Calculated properties

compound  space group  method  result
KCrW₂O₈  No. 164  r2SCAN+U  conventional cell volume 195.4 Å³; number of atoms in the cell 12
DyAs  No. 225  HSE  conventional cell volume 195.4 Å³; number of atoms in the cell 8
SrZn₂PtGe  No. 107  PET-OMat-S (machine-learned potential)  conventional cell volume 205.8 Å³; number of atoms in the cell 10
tetragonal SnP  -  PET-OMat-S (machine-learned potential)  conventional cell volume 91.58 Å³; number of atoms in the cell 4; volume per atom 22.89 Å³
FeSe2F2  Cmmm  r2SCAN+rVV10  conventional cell volume 377.4 Å³; number of formula units Z 4
NbVMo₂  No. 123  r²SCAN  conventional cell volume (4 atoms) 62.23 Å³
Hf₃SnS₇Se  No. 156  r2SCAN+D3(BJ)  conventional cell volume 272.7 Å³; number of formula units Z 1
Ca₂ScCu₄Ge₃  No. 115  MACE-MPA-0 (machine-learned potential)  conventional cell volume (10 atoms) 185.5 Å³
B2 SiRu  -  r²SCAN  conventional cell volume 24.70 Å³; number of formula units Z 1
AgCuTlInS₄  No. 82  LDA  conventional cell volume 356.2 Å³; number of formula units Z 2
NiTe₂  No. 166  r2SCAN+rVV10  conventional cell volume (hexagonal axes, 9 atoms) 213.1 Å³
δ-TiN  -  r2SCAN+D4  conventional cell volume (8 atoms) 75.12 Å³; volume per atom 9.390 Å³
Cs2PbSe2O8  R-3m  r²SCAN  conventional cell volume (hexagonal axes, 39 atoms) 701.4 Å³; volume per atom 17.98 Å³
chalcopyrite CuInTe₂  -  r2SCAN+D3  conventional cell volume 476.5 Å³; number of atoms in the cell 16
antiperovskite Sc3InB  Pm-3m  r²SCAN  conventional cell volume 102.6 Å³; number of formula units Z 1
NiCu  No. 65  PET-OMat-S (machine-learned potential)  conventional cell volume 44.99 Å³; number of formula units Z 2; volume per atom 11.25 Å³
InAlO₃  No. 8  GGA-PBEsol  conventional cell volume (20 atoms) 222.2 Å³
Cd2AsI2  P21/c  r2SCAN+rVV10  conventional cell volume (20 atoms) 614.4 Å³
Ba₃SrHf₂S₈  No. 5  r2SCAN+SOC  conventional cell volume 849.4 Å³; number of atoms in the cell 28; volume per atom 30.34 Å³
ScMgAg  I4mm  r²SCAN  conventional cell volume (Z = 2) 123.7 Å³
AlB₃As₄  No. 44  PBE+D3(BJ)  conventional cell volume 304.2 Å³; number of atoms in the cell 16
Pt₂Rh₃Al₅  No. 123  MACE-MPA-0 (machine-learned potential)  conventional cell volume (Z = 1) 139.5 Å³
Ga₃P₂As  No. 44  PET-MAD-S 1.6 (machine-learned potential)  conventional cell volume 252.6 Å³; number of formula units Z 2; volume per atom 21.05 Å³
ThCd₃  No. 194  PET-MAD-S 1.6 (machine-learned potential)  conventional cell volume 197.7 Å³; number of formula units Z 2; volume per atom 24.71 Å³
AgBiS₂  No. 62  r2SCAN+rVV10  conventional cell volume (16 atoms) 393.0 Å³
GaTe  No. 166  rVV10  conventional cell volume (hexagonal axes) 380.3 Å³; number of formula units Z 6
SrNb₄O₆  No. 123  r²SCAN  conventional cell volume 282.7 Å³; number of atoms in the cell 22
W₂Cu₅Pt₇Au₂  No. 121  PET-OMat-S (machine-learned potential)  conventional cell volume 475.2 Å³; number of atoms in the cell 32; volume per atom 14.85 Å³
LaIr3Pt2  P6/mmm  r2SCAN+rVV10  conventional cell volume (6 atoms) 108.0 Å³
half-Heusler ScPtSb  F-43m  r²SCAN  conventional cell volume 256.8 Å³; number of formula units Z 4
TlGaBi₂  No. 123  PET-OMAD-S (machine-learned potential)  conventional cell volume 110.6 Å³; number of formula units Z 1
MnNi₈Pt₂Pd  No. 38  MACE-MPA-0 (machine-learned potential)  conventional cell volume 297.1 Å³; number of atoms in the cell 24; volume per atom 12.38 Å³